PbZn2PAs [P4mm] by DFT (PBEsol) -> unit cell volume 115.7 Å³, number of atoms in the cell 5
Au$_{2}$AgZn [P4mm] by vdW-DF2 -> unit cell volume 77.48 Å³, number of atoms in the cell 4
InSbSe$_{3}$ [P2$_{1}$/m] by rVV10 -> conventional cell volume 277.2 Å³, number of formula units Z 2, volume per atom 27.72 Å³
Cu$_{2}$NiSb [Fm$\bar{3}$m] by SevenNet-l3i5 (machine-learned potential) -> conventional cell volume 228.3 Å³, number of formula units Z 4, volume per atom 14.27 Å³
VCr$_{3}$W$_{2}$ [Amm2] by hybrid DFT (HSE06) -> volume of the conventional unit cell (12 atoms) 156.5 Å³
Pt$_{2}$ZrIn [Fm$\bar{3}$m] by DFT (r2SCAN) -> unit cell volume (Z = 4) 289.3 Å³
CaVO$_{2}$ [Fd$\bar{3}$m] by r2SCAN+U -> volume of the conventional unit cell 743.7 Å³, number of formula units Z 16
Ge$_{2}$SiC [P3m1] by DFT (r2SCAN) -> volume of the conventional unit cell 66.03 Å³, number of atoms in the cell 4
Ni$_{2}$BiSbAsP [P2$_{1}$] by DFT (r2SCAN) -> volume of the unit cell (Z = 2) 216.4 Å³
Mg3SeS2 [P-3m1] by r2SCAN+rVV10 -> volume of the conventional unit cell 110.3 Å³, number of atoms in the cell 6
Ba$_{2}$Ni$_{2}$Ga [P$\bar{3}$m1] by r2SCAN+rVV10 -> unit cell volume 141.3 Å³, number of formula units Z 1
SiGe$_{3}$C$_{4}$ [Cm] by DFT (r2SCAN) -> volume of the unit cell 367.9 Å³, number of formula units Z 4
NaB3O5 [P21] by DFT (PBE) -> unit cell volume 198.9 Å³, number of formula units Z 2, volume per atom 11.05 Å³
TiAl$_{6}$ [C2/m] by DFT (r2SCAN) -> cell volume V (Z = 2) 226.3 Å³
CrB-type strontium monosilicide [Cmcm] by DFT (r2SCAN) -> unit cell volume 221.1 Å³, number of atoms in the cell 8
CsCrSbAs [I4/mmm] by r2SCAN+rVV10 -> unit cell volume (Z = 4) 509.0 Å³